At the LDA level, TiNbAu (100) (P4/nmm) (8.3 Å thin film) shows a work function of 3.68 eV.
At the r2SCAN+rVV10 level, the (11-1) surface of Sn6S5 (C2/m) shows a work function of 3.93 eV.
At the r2SCAN level, Ba2GaSn3 (001) (Cm) (Sn-terminated, with Ba beneath) shows a work function of 3.40 eV.
At the r2SCAN level, SrGaSn (10-14) (P6_3/mmc) (Ga-terminated, with Sn beneath) shows a work function of 3.69 eV.
According to r2SCAN, Zr2NiAs2 (0001) (P6_3/mmc) (NiAs-terminated, with Zr beneath) has a work function of 5.53 eV.
At the r2SCAN level, tetragonal rutile vanadium(IV) oxide (101) (9.5 Å thin film) shows a work function of 5.14 eV. Experiment gives VO2 (P21/c) a work function of 4.81 eV.
At the r2SCAN level, Ti3Sn (110) (Cmcm) (TiSn-terminated, with Ti beneath) shows a work function of 4.41 eV.
At the r2SCAN level, HfZr2NiRh2Al3 (131) (Amm2) (terminated by 2 Rh, with HfZr beneath) shows a work function of 4.20 eV.
At the HSE06 level, Ti3Mo5 (010) (C2/m) (4.5 Å thin film) shows a work function of 4.60 eV.
According to PBEsol, a (100) film of MnCo4Ni4 (about 11 Å thick, orientation given in the ordered crystal's axes, with platinum in place of the outermost nickel) has a work function of 5.09 eV.
According to r2SCAN, Ca5Pd2Au (001) (I4/mcm) (terminated by 2 Ca, with CaPd2 beneath) has a work function of 2.93 eV.
According to r2SCAN, V3Te4 (001) (C2/m) (Te-terminated, with VTe beneath) has a work function of 4.91 eV.